Computed values

Cs2SrSn4 in P63mc by PBE -> calculated electronic band gap 0.7 eV